DFT results

- Co₂SeS (P2, #3): r²SCAN+rVV10 NN Co–S separation 2.21 angstrom, NN Co–Se separation 2.34 angstrom
- NbRhSn (F4̄3m, #216), p-type transport: HSE06 + SOC peak thermoelectric power factor per relaxation time at room temperature 55 ×10¹⁰ W/(m K² s), peak thermoelectric power factor per relaxation time at 600 K 140 ×10¹⁰ W/(m K² s), peak thermoelectric power factor per relaxation time at 900 K 180 ×10¹⁰ W/(m K² s)